{"formula": "Rh₂ScSi₃", "sg": "I4/mmm", "xc": "r2SCAN", "bulk modulus [GPa]": 162}
{"formula": "BaS3", "sg": "P21212", "xc": "r2SCAN+rVV10", "bulk modulus [GPa]": 35}
{"formula": "CuZn2InSe4", "sg": "I-42m", "xc": "r2SCAN", "bulk modulus [GPa]": 63}
{"formula": "Mo₂O₂Br₇Cl", "sg": "P1", "xc": "HSE06+D3(BJ)", "bulk modulus [GPa]": 15}